Q: What does DFT-LDA give for MnAl2Ga (P63/mmc) (spins parallel)?
A: The density of states N(E) averaged over approximately EF ± 0.4 eV is 0.826 states/eV per atom, the spin polarization ratio near the Fermi energy is -41.97 % and the highest spin moment of any atom is 0.889 μB.

Task: estimate the GGA-PBEsol result for Al4NP2As (No. 25).
Answer: density of states N(E) averaged over approximately EF ± 0.4 eV 0.041 states/eV per atom